{"compound": "N_C at the SiO2/4H-SiC(0001) interface", "system": "1.74×10¹⁴ per cm²", "method": "HSE", "remark": "a nearly equal site gives another shift; includes band bending; a lone dopant may differ; an idealized interface; this method failed its lab check", "dopant-induced potential step at the SiO2/SiC interface (positive when SiO2 bands rise relative to SiC) [eV]": -1.24}
{"compound": "As substituting for Si at the Si(001)/SiO2 interface (graded model)", "system": "1.69×10¹⁴ per cm²", "method": "HSE", "remark": "a nearly equal site gives another shift; includes band bending; an idealized interface; this method failed its lab check", "dopant-induced potential step at the SiO2/Si interface (positive when SiO2 bands rise relative to Si) [eV]": -0.74}